## Al2Ga2PSb3 [Amm2]
PW91 results
volume of the unit cell: 447.8 Å³
number of formula units Z: 2

## Ca2CdPBi [Cmc2_1]
SevenNet-l3i5 (machine-learned potential) results
remark: doubtful: it relaxed to a cell whose proportions differ from the given one's by over 8%
volume of the unit cell (20 atoms): 548.4 Å³
volume per atom: 27.42 Å³